compound  symmetry  method  result
Y2Pt2SnGe  P-4m2  PBEsol  conventional cell volume (6 atoms) 135.5 Å³
Ba5Ga5Sn  P-6m2  r2SCAN  cell volume V 345.1 Å³; number of atoms in the cell 11
La5O2NS4  C2/m  r2SCAN  cell volume 1066 Å³; number of atoms in the cell 48
MoAl12  Im-3  SevenNet-0 (machine-learned potential)  cell volume V 435.9 Å³; number of atoms in the cell 26
PbHg3Te4  P-43m  r²SCAN0  unit cell volume 303.2 Å³; number of atoms in the cell 8
Ga4AlAsSb4  Cm  PBE  unit-cell volume 575.4 Å³; number of formula units Z 2; volume per atom 28.77 Å³
HgInPSe  R3m  PET-OMat-S (machine-learned potential)  cell volume V (hexagonal axes) 340.3 Å³; number of atoms in the cell 12
Ni2SnSb  P-6m2  PET-OMat-S (machine-learned potential)  unit cell volume 69.44 Å³; number of atoms in the cell 4
Co2VSi  Fm-3m  r2SCAN  cell volume 178.5 Å³; number of formula units Z 4
Ba4CaTe5  R-3m  HSE06  volume of the conventional unit cell (hexagonal axes) 1237 Å³; number of formula units Z 3
Cs2SnI4  I4/mmm  r²SCAN+rVV10  volume of the unit cell 711.2 Å³; number of formula units Z 2
KSeS7  Cm  vdW-DF3-opt2  volume of the conventional unit cell (18 atoms) 477.9 Å³; volume per atom 26.55 Å³